First-principles data

LDA gives MgAl2S4 (P-42m) a unit cell volume of 145.6 Å³, a number of formula units Z of 1 and a volume per atom of 20.80 Å³.
r²SCAN+U+rVV10 predicts that Cs2NiO2 (I4/mmm) has a unit cell volume of 254.8 Å³ and a number of formula units Z of 2.
r²SCAN gives In4SbAs3 (Pm-3m) a unit cell volume of 195.0 Å³ and a number of formula units Z of 1.
SevenNet-0+D3(BJ) (machine-learned potential) predicts that orthorhombic tridymite (silica) (C2221) has a unit cell volume (24 atoms) of 350.8 Å³.
PET-OMat-S (machine-learned potential) predicts that Sc2Ni11AuIn2 (I4/mmm) has a unit cell volume of 425.9 Å³ and a number of formula units Z of 2.
rev-vdW-DF2 predicts that chalcopyrite CuBS2 has a unit cell volume (16 atoms) of 227.1 Å³ and a volume per atom of 14.19 Å³.
MACE-MPA-0 (machine-learned potential) predicts that AuGaO2 (P63/mmc) has a unit cell volume of 101.1 Å³ and a number of formula units Z of 2.
PET-OMat-S (machine-learned potential) predicts that MgZnCr2O8 (P2) has a unit cell volume of 124.8 Å³ and a number of atoms in the cell of 12.
PET-OMAD-S (machine-learned potential) gives ordered Zr0.25Ti0.75O2 (C222) a unit cell volume of 288.4 Å³ and a number of atoms in the cell of 24.
r²SCAN+rVV10 predicts that Co2Zr2TaN5 (Cm) has a unit cell volume of 219.4 Å³ and a number of atoms in the cell of 20.
r²SCAN+D3(BJ) gives HgZn3Te2S2 (Cm) a unit cell volume (16 atoms) of 398.9 Å³.
r²SCAN predicts that BiBr2I (P63/mmc) has a unit cell volume of 277.3 Å³ and a number of atoms in the cell of 8.
PBEsol predicts that TiNbS4 (Cmmm) has a unit cell volume of 232.6 Å³ and a number of atoms in the cell of 12.
r²SCAN+rVV10 predicts that Li2CdTeI2 (Imm2) has a unit cell volume (12 atoms) of 399.7 Å³.
r²SCAN gives GaV4S8 (F-43m) a unit cell volume (52 atoms) of 913.1 Å³.
HSE06+D3 gives Al2S2ClBr (Cm) a unit cell volume of 319.4 Å³, a number of formula units Z of 2 and a volume per atom of 26.62 Å³.
PBEsol predicts that In2AlAs3 (P3m1) has a unit cell volume (Z = 2) of 316.1 Å³.
PBEsol predicts that BaAuP (P63/mmc) has a unit cell volume (Z = 2) of 148.7 Å³.
r²SCAN+rVV10 gives NaAsS2 (P21/c) a unit cell volume (16 atoms) of 361.1 Å³ and a volume per atom of 22.57 Å³.
r²SCAN gives Cs4Pb4I9Br3 (Pm) a unit cell volume of 895.2 Å³ and a number of formula units Z of 1.
PBE predicts that Cd2Zn3S3Se2 (R3m) has a unit cell volume (hexagonal axes) of 714.9 Å³ and a number of formula units Z of 3.
r²SCAN predicts that ScAl6BP8 (P3m1) has a unit cell volume (Z = 1) of 322.0 Å³.
PBEsol gives zinc selenide a unit cell volume (Z = 4) of 179.2 Å³.
r²SCAN+rVV10 predicts that Li3TlGa2O6 (P-31m) has a unit cell volume (Z = 2) of 255.4 Å³ and a volume per atom of 10.64 Å³.
r²SCAN+rVV10 gives KGeSi2As3 (C2/m) a unit cell volume (Z = 4) of 721.8 Å³.
r²SCAN predicts that zinc germanium phosphide (Aem2) has a unit cell volume (Z = 8) of 638.6 Å³.
r²SCAN predicts that Eu3InO (Pm-3m) has a unit cell volume of 128.1 Å³ and a number of atoms in the cell of 5.
PBEsol gives Cd3S2Se (P3m1) a unit cell volume of 155.5 Å³ and a number of atoms in the cell of 6.
r²SCAN gives RuCu (I41/amd) a unit cell volume of 100.6 Å³ and a number of formula units Z of 4.
PBEsol gives FeV3P4 (Pm) a unit cell volume (8 atoms) of 99.67 Å³.
PET-MAD-S 1.6 (machine-learned potential) gives hexagonal Ni2In (P63/mmc) a unit cell volume (6 atoms) of 81.57 Å³ and a volume per atom of 13.59 Å³.
r²SCAN+rVV10 predicts that BeSbF5 (Pnma) has a unit cell volume of 401.8 Å³, a number of atoms in the cell of 28 and a volume per atom of 14.35 Å³.